Simulation summary

Au6InSn [I4/mmm]; r²SCAN; energy of formation: -0.07 eV/atom
PrSF [P4/nmm]; r²SCAN; vibrational free energy (50 K): 39 meV/atom; vibrational free energy (100 K): 36 meV/atom; vibrational free energy (200 K): 22 meV/atom; vibrational free energy (298 K): -3 meV/atom; vibrational free energy (600 K): -119 meV/atom; vibrational free energy (1000 K): -333 meV/atom
W2RuTe4 [P1]; r²SCAN+SOC; valence spin splitting: 130 meV; valence spin splitting coefficient α: 0.81 eV Å; conduction spin splitting: 17 meV; conduction spin splitting coefficient α: 0.18 eV Å
W6VTa3 [P21/m]; r²SCAN; volume: 16.1 Å³/atom
Mg5B3O9F [Pnma], aluminum-for-magnesium substitution, Wyckoff 4c, x = 0.08, y = 0.25, z = 0.0, in the chemical potential limit that most favors the defect; r²SCAN with HSE06 band edges; formation energy with Fermi level at valence band top (charge +1): -3.41 eV; formation energy with Fermi level at valence band top (charge -1): 9.28 eV
PdNi2Co [P4/mmm]; r²SCAN+SOC; orbital moments (spins along c, Co): 0.082 μB; orbital moments (spins along c, Ni): 0.050 μB; orbital moments (spins along a, Co): 0.078 μB; orbital moments (spins along a, Ni): 0.056 μB
alpha-Na3PS4; HSE06; electronic permittivity: 3.78; refractive index: 1.95; birefringence: 0.010; reflectance below the gap: 0.103; electronic polarisability: 19.6 Å³ per formula unit
C10H24Ga2I6P2 [P-1]; r²SCAN+rVV10; calculated least direct gap: 3.67 eV; calculated band gap with spin-orbit coupling: 3.42 eV
GaBiCa2O6 [P21/c], chromium-for-bismuth substitution, assuming phase equilibrium with the bulk decomposition products; r²SCAN with HSE06 band edges; formation energy with Fermi level in mid gap: 1.60 eV
Heusler ScCu2In [Fm-3m], (100) surface, ending in half a plane of Cu over ScIn; r²SCAN; surface energy: 1.62 J/m2
InZn5Mg6 [P2/m]; r²SCAN; unscreened plasma energy of free electrons: 8.39 eV; least unscreened plasma energy over polarisations: 8.19 eV; lowest plasmon: 11.74 eV; plasmonic quality −ε1/ε2 at 633 nm: 2.1; sunlight absorbed by an opaque piece: 14 %; daylight through a 10 nm film: 21 %
Ru2NbP12 [C2/c]; r²SCAN; mean Bader charge (Nb): 1.37 e; mean Bader charge (Ru): 0.18 e; mean Bader charge (P): -0.15 e
Cr8PaTiSn7As7O48 [C2]; r²SCAN+U; calculated band gap: 2.27 eV
SrTiP2O8 [C2/m]; r²SCAN; shear modulus: 51.4 GPa; Young's modulus: 126 GPa; Poisson ratio: 0.22; density: 3.48 g/cm³; hydrostatic bulk modulus: 66.4 GPa; universal anisotropy index: 0.87; vs lab value: SrTiP2O8 (C2/c): density 3.492 g/cm³ (single crystal, 298 K, X-ray density, single-crystal X-ray diffraction)
Cu2Ni3La [P6/mmm]; r²SCAN; nearest neighbours (Ni–Cu): 2.45 Å; nearest neighbours (La–Cu): 2.92 Å
MnNb3C [P4/nmm], double counting: fixed, kelvin: 600; r²SCAN+DMFT at 600 K with a fixed double counting; magnetic ions' share of the states at the poorer edge of the gap by DMFT, taken as 0 if there is no gap or a wide band sets it: 0.00 %
SrZnAsO5H [P212121]; r²SCAN; strongest Raman line: 808 cm-1; strongest Raman line percent of area: 30; strongest Raman line efficiency: 150 ×10⁻⁹ per cm per sr; total Raman efficiency: 510 ×10⁻⁹ per cm per sr; mean electronic permittivity: 3.19
Pt5Mg2Ge [Pbam], (201) surface plane; r²SCAN; adsorption energy of whole H2O in r2SCAN: -0.84 eV
Ce2Fr5F12 [C2/m]; r²SCAN+U; volume: 22.9 Å³/atom
P2/c YTaO4(001) on P63mc GaN(11-20); r²SCAN+rVV10 with HSE06 band edges; valence offset (film less substrate): -1.46 eV; conduction offset (film less substrate): 0.971 eV
tetragonal ZrH2 (112) on top of orthorhombic GeAsSe (001), coincidence cell 2; r²SCAN+rVV10 with HSE06 band edges (remark: this method failed a lab check: a barrier's change between two metals on one substrate); electron barrier: 1.22 eV; hole barrier: 1.05 eV
CdCuAgSiS4 [I-4]; r²SCAN shifted to the HSE06 gap; refractive index at 589 nm (across c): 2.66; refractive index at 589 nm (along c): 2.62
BiSn4In5 [P4/mmm]; r²SCAN; plasma frequency: 8.55 eV; rms Fermi velocity: 12.4 ×10⁵ m/s; resistivity times mean free path: 8.78 ×10⁻¹⁶ Ω m²; lowest plasma frequency: 7.40 eV; highest plasma frequency: 9.06 eV; resistivity times mean free path along best axis: 7.90 ×10⁻¹⁶ Ω m²
Sc5Ge3 [P63/mcm]; r²SCAN; percent change of axes for 1 percent of volume (a): 0.28; percent change of axes for 1 percent of volume (c): 0.45
non-crystalline Zr–Ta–Cu (61 at.% Zr, 25 at.% Ta and 14 at.% Cu); r²SCAN (remark: a learned potential made the glass); density: 8.918 g/cm³; mean coordination: 12.367; mean bond length: 3.080 Å; formation energy: 0.112 eV/atom
SrNb4O11 [P6322], electrons; HSE06+SOC; Seebeck coefficient at 900 K (doping 1e+18 per cm³): -812 μV/K; Seebeck coefficient at 900 K (doping 1e+19 per cm³): -613 μV/K; Seebeck coefficient at 900 K (doping 1e+20 per cm³): -415 μV/K; Seebeck coefficient at 900 K (doping 1e+21 per cm³): -218 μV/K
AlPO4 [P21], +1.2% biaxial strain in the (001) plane; PET-OMat-S (machine-learned potential); lowest optical phonon at the zone centre (negative if imaginary): 35.66 cm⁻¹
Ti2VZn [P4/mmm]; MACE-MPA-0 (machine-learned potential); lowest optical phonon at the zone centre (negative if imaginary): 119.3 cm⁻¹
CuEr3GeS7 [P63], evaluated at temperature T = 300 K; r²SCAN; cubic forces at classical thermal displacements percent of harmonic: 17; four phonon percent of heat carrying phonons scattering: 8; tunnelling percent of conductivity: 10
L12 IrMn3; LDA; magnetisation with spins free to turn: 0.00 T; lead of the lowest order, collinear or not, over parallel spins: 361 meV per magnetic atom
ZnMgSi2O6 [C2/c], evaluated at temperature T = 600 K; r²SCAN; median free path (heat carriers): 10 nm; median speed (heat carriers): 3.7 km/s; median lifetime (heat carriers): 2.8 ps
In2Hf6N [P-3m1]; r²SCAN; nearest neighbours (Hf–N): 2.24 Å; nearest neighbours (Hf–In): 3.14 Å